{"compound": "K2S", "space_group": "Fm-3m", "method": "AFQMC on cohesion (with the RPA's size correction)", "atomisation energy per atom calculated with AFQMC [eV per atom]": 2.829, "fraction of the cohesive energy due to electron correlation [%]": 35, "measured": "cohesive energy 199.9 kcal/mol, or 2.89 eV per atom"}